Simulation summary

formula & symmetry & case & functional & result \\
\hline
VCu$_{3}$Zn$_{2}$ & P4/mmm, #123 & - & r2SCAN & interband ε$_{2}$ at 3 eV 14; interband ε$_{2}$ at 5 eV 7.4 \\
SrMg$_{4}$Pd$_{2}$ & P4$_{2}$/mnm, #136 & neutral Mg monovacancy, 28-site supercell & PBEsol & electronic DOS in a window of about ±0.4 eV centered on the Fermi energy 0.433 states/eV per atom \\
Ta2NbO7F & Cmmm & - & r2SCAN & theoretical direct gap E$_{g}$^dir 2.95 eV; theoretical band gap in the presence of spin-orbit coupling 2.27 eV \\
Mg$_{2}$Ta$_{2}$O$_{7}$ & P$\bar{1}$, #2 & calculated at 300 K & r2SCAN & κ$_{ph}$ ∥ a 3.9 W/(m·K); lattice thermal conductivity along [010] 4.2 W/(m·K); phonon thermal conductivity parallel to c 3.9 W/(m·K) \\
PbNpIrO$_{6}$ & P$\bar{3}$1c, #163 & - & r2SCAN & atomic volume 15.1 Å³/atom \\
ZrNb$_{2}$Mn$_{3}$ & P4/mmm, #123 & - & r2SCAN & volume magnetization μ$_{0M}$ 0.56 T; spin polarization at the Fermi level -33 % \\
PbSnTe$_{2}$ & R3m, #160 & - & HSE06 + spin-orbit coupling & σ$_{a}$/τ (undoped, 600 K) 1.5 ×10¹⁸ per Ω m s; σ$_{a}$/τ (undoped, 900 K) 4.6 ×10¹⁸ per Ω m s; undoped conductivity σ along lattice vector c divided by scattering time τ at 600 K 1.8 ×10¹⁸ per Ω m s; undoped conductivity σ along lattice vector c divided by scattering time τ at 900 K 6.0 ×10¹⁸ per Ω m s \\
Bi$_{2}$MoO$_{6}$ & Aea2, #41 & (011) surface & r2SCAN & γ$_{surf}$ 0.61 J/m² \\
ZrMn$_{2}$As$_{2}$ & I4/mmm, #139 & - & HSE06 & lowest optical-branch frequency at the BZ center (negative for an imaginary mode) 102.9 cm^-1 \\
Mg2In2Se5 & P-3m1 & interstitial H, in the growth that favours it most & r2SCAN+rVV10 with HSE06 band edges & defect formation energy with E$_{F}$ halfway between the VBM and CBM 1.03 eV \\
RbAlSe$_{2}$ & Fddd, #70 & - & r2SCAN+rVV10 shifted to the HSE06 gap & refractive index n (λ → ∞) 2.03; high-frequency dielectric constant 4.12; real refractive index (589 nm) 2.10; Δn (long-wavelength limit) 0.071; birefringence at 589 nm 0.077; Abbe's number 20 \\
Fe$_{4}$CoNi & C2/m, #12 & - & r2SCAN & magnetic moment at the Co site 1.96 μ_B; magnetic moment at the Ni site 0.96 μ_B \\